## PtGe4 (space group P4/nbm)
r2SCAN meta-GGA results
energy above hull: 223 meV/atom
cohesive energy: 4.22 eV/atom
states at Fermi level: 0.37 per eV per atom
unenhanced Sommerfeld coefficient: 4.35 mJ/(mol K²)
density: 9.01 g/cm³
formation energy with spin-orbit coupling: 0.022 eV/atom

## La12RuIr6 (space group R-3)
r2SCAN meta-GGA results
energy above hull: 0.0 meV/atom
cohesive energy: 5.73 eV/atom
states at Fermi level: 0.52 per eV per atom
unenhanced Sommerfeld coefficient: 23.6 mJ/(mol K²)
density: 8.40 g/cm³
formation energy with spin-orbit coupling: -0.640 eV/atom

## Sn3Bi2As6 (space group R3m)
r2SCAN+rVV10 results
energy above hull: 50 meV/atom
cohesive energy: 3.10 eV/atom
states at Fermi level: 0.18 per eV per atom
unenhanced Sommerfeld coefficient: 4.5 mJ/(mol K²)
density: 7.41 g/cm³
formation energy with spin-orbit coupling: 0.001 eV/atom

## SnLa3C (space group #2)
r2SCAN meta-GGA results
energy above hull: 64 meV/atom
cohesive energy: 5.09 eV/atom
states at Fermi level: 0.66 per eV per atom
unenhanced Sommerfeld coefficient: 7.70 mJ/(mol K²)
density: 6.29 g/cm³
formation energy with spin-orbit coupling: -0.553 eV/atom

## IrNi5Ti2 (space group #55)
r2SCAN meta-GGA results
energy above hull: 6 meV/atom
cohesive energy: 5.49 eV/atom
states at Fermi level: 0.54 per eV per atom
unenhanced Sommerfeld coefficient: 10.16 mJ/(mol K²)
density: 10.11 g/cm³
formation energy with spin-orbit coupling: -0.519 eV/atom

## PdIr3Y4 (space group #123)
r2SCAN meta-GGA results
energy above hull: 2 meV/atom
cohesive energy: 6.14 eV/atom
states at Fermi level: 0.44 per eV per atom
unenhanced Sommerfeld coefficient: 8.40 mJ/(mol K²)
density: 10.64 g/cm³
formation energy with spin-orbit coupling: -0.869 eV/atom

## NbTi2Si2 (space group #127)
r2SCAN meta-GGA results
energy above hull: 21 meV/atom
cohesive energy: 5.82 eV/atom
states at Fermi level: 0.45 per eV per atom
unenhanced Sommerfeld coefficient: 5.25 mJ/(mol K²)
density: 5.30 g/cm³

## Ca5Cu2In (space group I4/mcm)
r2SCAN meta-GGA results
energy above hull: 6 meV/atom
cohesive energy: 2.82 eV/atom
states at Fermi level: 0.55 per eV per atom
unenhanced Sommerfeld coefficient: 10.24 mJ/(mol K²)
density: 3.20 g/cm³

## YPt4In6 (space group I-42m)
r2SCAN meta-GGA results
energy above hull: 53 meV/atom
cohesive energy: 4.46 eV/atom
states at Fermi level: 0.18 per eV per atom
unenhanced Sommerfeld coefficient: 4.7 mJ/(mol K²)
density: 10.67 g/cm³
formation energy with spin-orbit coupling: -0.692 eV/atom

## Ga3PtPdRhSc3 (space group #174)
r2SCAN meta-GGA results
energy above hull: 10 meV/atom
cohesive energy: 4.97 eV/atom
states at Fermi level: 0.68 per eV per atom
unenhanced Sommerfeld coefficient: 14.40 mJ/(mol K²)
density: 8.14 g/cm³
formation energy with spin-orbit coupling: -0.992 eV/atom

## SnRh2SrAs (space group #129)
r2SCAN meta-GGA results
energy above hull: 23 meV/atom
cohesive energy: 4.53 eV/atom
states at Fermi level: 0.67 per eV per atom
unenhanced Sommerfeld coefficient: 7.85 mJ/(mol K²)
density: 8.06 g/cm³
formation energy with spin-orbit coupling: -0.769 eV/atom

## ScPdAuSn (space group F-43m)
r2SCAN meta-GGA results
energy above hull: 92 meV/atom
cohesive energy: 4.42 eV/atom
states at Fermi level: 0.37 per eV per atom
unenhanced Sommerfeld coefficient: 3.52 mJ/(mol K²)
density: 10.52 g/cm³
formation energy with spin-orbit coupling: -0.723 eV/atom

## RhNi2La2 (space group #71)
r2SCAN meta-GGA results
energy above hull: 51 meV/atom
cohesive energy: 4.96 eV/atom
states at Fermi level: 0.85 per eV per atom
unenhanced Sommerfeld coefficient: 9.95 mJ/(mol K²)
density: 8.46 g/cm³

## AuSmAs2 (space group #62)
r2SCAN meta-GGA results
remark: 4f levels left out
energy above hull: 56 meV/atom
states at Fermi level: 0.11 per eV per atom
unenhanced Sommerfeld coefficient: 1.04 mJ/(mol K²)
density: 9.66 g/cm³
formation energy with spin-orbit coupling: -0.864 eV/atom

## GaMnV3 (space group #12)
r2SCAN meta-GGA results
energy above hull: 100 meV/atom
cohesive energy: 4.19 eV/atom
states at Fermi level: 0.39 per eV per atom
unenhanced Sommerfeld coefficient: 4.60 mJ/(mol K²)
density: 6.74 g/cm³

## MgSc5N6 (space group C2/m)
r2SCAN meta-GGA results
energy above hull: 83 meV/atom
cohesive energy: 6.08 eV/atom
states at Fermi level: 0.26 per eV per atom
unenhanced Sommerfeld coefficient: 7.4 mJ/(mol K²)
density: 4.09 g/cm³